{"formula": "TlTbP2Se6", "sg": "P21", "xc": "r²SCAN+rVV10", "bulk modulus divided by modulus of rigidity": 1.90, "longitudinal acoustic velocity [km/s]": 2.96, "transverse elastic wave velocity v_t [km/s]": 1.65, "mean sound speed [km/s]": 1.83, "Debye temp. [K]": 184, "κ_min [W/(m·K)]": 0.40}
{"formula": "R3m InSe(0001)/Pm-3m BaZrO3(100)", "xc": "r²SCAN+rVV10 with HSE06 band edges", "valence band offset of InSe with respect to BaZrO3 [eV]": 0.64, "conduction band offset of InSe with respect to BaZrO3 [eV]": -2.92}